DFT results

We ran DFT-r2SCAN on MgCdTe2 (space group R3m) and found that its isotropic average of the static dielectric tensor is 8.7, its average polar optical phonon (POP) energy is 25 meV and its mean energy of the phonon modes ⟨Eph⟩ is 16 meV.